Computed values

Compound & Space group & Method & Rigidity modulus [GPa] & Elastic modulus [GPa] & Poisson's ratio ν & Theoretical density [g cm⁻³] & Bulk modulus −V(∂P/∂V) [GPa] & A$_{U}$ \\
\hline
CaPdIrO$_{6}$ & P$\bar{3}$1c, no. 163 & DFT-r2SCAN & 48.5 & 127 & 0.31 & 6.27 & 98.4 & 0.65 \\